Computed values

LiClO4 [P-43m] by PBE -> total magnetic moment 0.00 μB per formula unit
Re2Se3Te [P3m1] by r²SCAN+rVV10 (remark: another spin order may be lower) -> total magnetization 0.58 μB per formula unit
Sr2Au3 [R-3m] by r²SCAN+rVV10 -> magnetic moment 0.00 μB/formula unit
K2S3 [Cmc2_1] by PBEsol -> total spin moment 0.00 μB/formula unit
Mg4N2S [P2/m] by r2SCAN -> net magnetic moment 0.00 μB per formula unit
Zr4RhGa [I422] by r2SCAN -> magnetic moment 0.00 μB/formula unit
MoSn2S2Se4 [C2/m] by rev-vdW-DF2 (remark: another spin order may be lower) -> total magnetic moment 0.67 μB per formula unit
TcCCl7 [P-1] by r²SCAN+rVV10 -> net magnetic moment 2.00 μB per formula unit